Simulation summary

BaSn2S5 [Pccn], electrons by r²SCAN + spin-orbit coupling => Seebeck coefficient at 900 K (doping 1e+18 per cm³) -663 μV/K, Seebeck coefficient at 900 K (doping 1e+19 per cm³) -466 μV/K, Seebeck coefficient at 900 K (doping 1e+20 per cm³) -279 μV/K, Seebeck coefficient at 900 K (doping 1e+21 per cm³) -128 μV/K
elpasolite BiKRb2F6, electrons by r²SCAN + spin-orbit coupling (remark: The electrons are so heavy that they may hop rather than move in bands, which the calculation assumes) => Seebeck coefficient at 900 K (doping 1e+18 per cm³) -795 μV/K, Seebeck coefficient at 900 K (doping 1e+19 per cm³) -596 μV/K, Seebeck coefficient at 900 K (doping 1e+20 per cm³) -397 μV/K, Seebeck coefficient at 900 K (doping 1e+21 per cm³) -191 μV/K